DFT results

compound  space group  theory  result
I$_{4}$InNaRb$_{2}$  P2/m, #10  GGA-PBEsol  cell volume V (Z = 1) 338.8 Å³
ordered TaW$_{0.5}$Mo$_{0.5}$P$_{2}$  Pm, #6  PET-OMat-S (machine-learned potential)  volume of the unit cell 123.7 Å³; number of atoms in the cell 8
Cr$_{3}$NaO$_{8}$  C2/m, #12  r2SCAN+U  unit cell volume (Z = 2) 314.6 Å³; volume per atom 13.11 Å³
AlBGaP$_{3}$  C222$_{1}$, #20  GGA-PBEsol  volume of the unit cell (24 atoms) 405.1 Å³
Ti2PtPd  Cmmm  PET-MAD-S 1.6 (machine-learned potential)  volume of the conventional unit cell (Z = 2) 122.3 Å³; volume per atom 15.29 Å³
AuPt$_{2}$Sn$_{4}$  R-3m, #166  GGA-PBEsol  conventional cell volume (hexagonal axes, 21 atoms) 456.4 Å³
ordered K$_{0.5}$Na$_{0.5}$TlI$_{2}$  P2/m, #10  DFT-LDA  cell volume 301.6 Å³; number of atoms in the cell 8
ordered Mg$_{0.25}$Cd$_{0.25}$Hg$_{0.5}$Se  I-42m, #121  GGA-PBEsol  cell volume (16 atoms) 447.2 Å³
ordered Hg$_{0.5}$Zn$_{0.25}$Cd$_{0.25}$Te  I-42m, #121  revPBE+D3(BJ)  volume of the unit cell 525.7 Å³; number of atoms in the cell 16
scandium hexaboride  Pm-3m, #221  r²SCAN  cell volume V (Z = 1) 66.85 Å³; volume per atom 9.550 Å³
Pd2NiRu5  I4/mmm  GGA-PBEsol  unit cell volume 212.8 Å³; number of formula units Z 2
BAl2P2As  P3m1  r²SCAN  unit-cell volume 110.0 Å³; number of atoms in the cell 6
AuCu$_{4}$In$_{2}$Sn  Pmm2, #25  PET-OMAD-S (machine-learned potential)  volume of the conventional unit cell 141.3 Å³; number of formula units Z 1
tripotassium phosphide  P6$_{3}$/mmc, #194  r²SCAN  cell volume V (8 atoms) 279.8 Å³
InSSb$_{3}$Se$_{3}$Te$_{2}$  Cm, #8  r2SCAN+D3(BJ)-ATM  cell volume (20 atoms) 571.2 Å³; volume per atom 28.56 Å³
CrCuF$_{5}$  C2/m, #12  r2SCAN+U  unit cell volume 180.2 Å³; number of formula units Z 2
CInLi  F-43m, #216  MS2  conventional cell volume 155.0 Å³; number of atoms in the cell 12
Ni6Ga4AlSn  I4/mmm  r²SCAN  unit-cell volume (Z = 2) 299.2 Å³; volume per atom 12.47 Å³
S$_{2}$W$_{3}$  I4/mmm, #139  r2SCAN+rVV10  unit cell volume (10 atoms) 165.7 Å³
CuGdOSe  P4/nmm, #129  r²SCAN  conventional cell volume 133.6 Å³; number of formula units Z 2
Co$_{3}$NiRu  Cmcm, #63  SevenNet-l3i5 (machine-learned potential)  conventional cell volume 228.9 Å³; number of atoms in the cell 20
Ge$_{2}$Mn$_{2}$Y  I4/mmm, #139  r²SCAN  unit cell volume (Z = 2) 181.0 Å³
N$_{2}$O$_{5}$S$_{3}$  P2$_{1}$/c, #14  r2SCAN+rVV10  cell volume (Z = 4) 556.4 Å³; volume per atom 13.91 Å³
Ga$_{2}$GeMgN$_{4}$  I-42m, #121  DFT-LDA  unit cell volume 179.7 Å³; number of atoms in the cell 16
Al$_{2}$GaN$_{5}$Tl$_{2}$  I-4m2, #119  GGA-PBEsol  volume of the conventional unit cell 261.3 Å³; number of atoms in the cell 20
Au$_{2}$O$_{5}$Pt  P-1, #2  r²SCAN  volume of the conventional unit cell 493.4 Å³; number of atoms in the cell 32
CsCuO$_{4}$V  P31c, #159  PBE+U  unit cell volume 269.6 Å³; number of atoms in the cell 14
C$_{13}$H$_{14}$N$_{2}$O$_{5}$S  P-1, #2  r2SCAN+rVV10  cell volume (70 atoms) 674.8 Å³
AsIn$_{3}$Te$_{4}$Zn  P1, #1  PBEsol+D3(BJ)  cell volume V (9 atoms) 269.8 Å³
FeSi-type SbZr  -  PET-OMat-S (machine-learned potential)  conventional cell volume 183.5 Å³; number of atoms in the cell 8; volume per atom 22.94 Å³
ordered ZnSe$_{0.5}$Te$_{0.5}$  P-4m2, #115  GGA-PBEsol  unit cell volume (4 atoms) 100.3 Å³; volume per atom 25.07 Å³
Bi2MoO6  I-42m  PET-OMat-S (machine-learned potential)  cell volume V (18 atoms) 288.9 Å³